Computed values

thallium strontium uranium selenide Tl2Sr2USe6 (C2/m, No. 12) by r²SCAN+rVV10 → minimum uranium–selenium bond distance d_min 2.70 Å, minimum strontium–selenium bond distance d_min 3.08 Å, minimum thallium–selenium bond distance d_min 3.17 Å
Rb5AgPoO2 (P4/mmm, No. 123) by r²SCAN+rVV10 → minimum silver–oxygen bond distance d_min 2.01 Å, minimum rubidium–oxygen bond distance d_min 2.78 Å, minimum rubidium–polonium bond distance d_min 3.79 Å
HfRhIrAl intermetallic (F-43m, No. 216) by r2SCAN meta-GGA → minimum hafnium–iridium bond distance d_min 2.72 Å, minimum hafnium–rhodium bond distance d_min 2.72 Å, minimum rhodium–aluminum bond distance d_min 2.72 Å
TaCr4Ga (F-43m) by r2SCAN meta-GGA → minimum Cr–Cr interatomic distance 2.37 Å, minimum chromium–gallium bond distance d_min 2.81 Å, minimum tantalum–chromium bond distance d_min 2.82 Å
potassium silver neptunium telluride K2Ag2NpTe4 (C2/m, No. 12) by r²SCAN+rVV10 → minimum silver–tellurium bond distance d_min 2.80 Å, minimum neptunium–tellurium bond distance d_min 3.06 Å, minimum potassium–tellurium bond distance d_min 3.50 Å
Y2PdPt3Ga4 (P-4m2) by r2SCAN meta-GGA → minimum platinum–gallium bond distance d_min 2.44 Å, minimum palladium–gallium bond distance d_min 2.51 Å, minimum yttrium–platinum bond distance d_min 3.13 Å
barium gallium tungsten oxide Ba2GaWO6 (R-3m, No. 166) by r²SCAN+U → minimum gallium–oxygen bond distance d_min 1.93 Å, minimum tungsten–oxygen bond distance d_min 1.97 Å, minimum barium–oxygen bond distance d_min 2.74 Å
Sc2AuZn (Fm-3m) by r2SCAN meta-GGA → minimum scandium–gold bond distance d_min 2.91 Å, minimum scandium–zinc bond distance d_min 2.91 Å
rubidium sodium gallium iodide RbNa2GaI4 (P2/m, No. 10) by r²SCAN+rVV10 → minimum sodium–iodine bond distance d_min 3.17 Å, minimum gallium–iodine bond distance d_min 3.38 Å, minimum rubidium–iodine bond distance d_min 3.50 Å
HoPtBi intermetallic (F-43m, No. 216) by r2SCAN meta-GGA → minimum holmium–platinum bond distance d_min 2.89 Å, minimum platinum–bismuth bond distance d_min 2.89 Å
LaBePuN3 (P-1) by r2SCAN meta-GGA → minimum beryllium–nitrogen bond distance d_min 1.64 Å, minimum plutonium–nitrogen bond distance d_min 2.24 Å, minimum lanthanum–nitrogen bond distance d_min 2.54 Å
NaSi2BO6 (C2/c, No. 15) by r2SCAN meta-GGA → minimum boron–oxygen bond distance d_min 1.47 Å, minimum silicon–oxygen bond distance d_min 1.61 Å, minimum sodium–oxygen bond distance d_min 2.22 Å
Ni6RuPt intermetallic (P4/mmm, No. 123) by r2SCAN meta-GGA → minimum Ni–Ni interatomic distance 2.53 Å, minimum nickel–ruthenium bond distance d_min 2.53 Å, minimum nickel–platinum bond distance d_min 2.56 Å
C14H28N2O8 (P-1, No. 2) by r²SCAN+rVV10 → minimum hydrogen–oxygen bond distance d_min 1.05 Å, minimum hydrogen–nitrogen bond distance d_min 1.07 Å, minimum carbon–hydrogen bond distance d_min 1.08 Å, minimum carbon–oxygen bond distance d_min 1.22 Å
cesium sodium cerium fluoride Cs4Na3CeF12 (Im-3m, No. 229) by r2SCAN meta-GGA → minimum cerium–fluorine bond distance d_min 2.15 Å, minimum sodium–fluorine bond distance d_min 2.27 Å, minimum cesium–fluorine bond distance d_min 3.21 Å
sodium indium vanadium fluoride Na2InVF6 (P1, No. 1) by r²SCAN+U → minimum vanadium–fluorine bond distance d_min 1.93 Å, minimum sodium–fluorine bond distance d_min 2.25 Å, minimum indium–fluorine bond distance d_min 2.44 Å